Simulation summary

Crystal & Symmetry & Theory & Unit-cell volume (Z = 2) [Å³] \\
\hline
Ca2SnS4 & Pbam & r2SCAN meta-GGA & 320.8 \\